First-principles data

TaMnO₄ in No. 12
functional: r2SCAN+U
electric field gradient Vzz at Mn: 3.96 ×10²¹ V/m²
(Vxx − Vyy)/Vzz at the Mn site: 0.60
magnitude of the Mn quadrupole coupling constant: 31.6 MHz
highest zero-field quadrupole resonance frequency of the Mn nuclei: 8.94 MHz
electric field gradient Vzz at Ta: 15.6 ×10²¹ V/m²
(Vxx − Vyy)/Vzz at the Ta site: 0.76

yttrium fluorosulfide in No. 62
functional: DFT-r2SCAN
electric field gradient Vzz at Y: 2.38 ×10²¹ V/m²
(Vxx − Vyy)/Vzz at the Y site: 0.94
electric field gradient Vzz at S: -1.54 ×10²¹ V/m²
(Vxx − Vyy)/Vzz at the S site: 0.15
magnitude of the S quadrupole coupling constant: 2.58 MHz
highest zero-field quadrupole resonance frequency of the S nuclei: 1.30 MHz

AgCaSF in No. 129
functional: DFT-r2SCAN
electric field gradient Vzz at Ag: -1.86 ×10²¹ V/m²
(Vxx − Vyy)/Vzz at the Ag site: 0.00
electric field gradient Vzz at Ca: 1.46 ×10²¹ V/m²
(Vxx − Vyy)/Vzz at the Ca site: 0.00
magnitude of the Ca quadrupole coupling constant: 1.44 MHz
highest zero-field quadrupole resonance frequency of the Ca nuclei: 0.308 MHz

Zn₂PtMgBa in No. 44
functional: DFT-r2SCAN
electric field gradient Vzz at Ba: 5.26 ×10²¹ V/m²
(Vxx − Vyy)/Vzz at the Ba site: 0.57
magnitude of the Ba quadrupole coupling constant: 30.0 MHz
highest zero-field quadrupole resonance frequency of the Ba nuclei: 15.8 MHz
electric field gradient Vzz at Mg: 0.93 ×10²¹ V/m²
(Vxx − Vyy)/Vzz at the Mg site: 0.96